crystal & space group & system & theory & surface energy [J/m2] \\
\hline
Mo4NH2 & Pbam & (140) surface & r2SCAN meta-GGA & 2.34 \\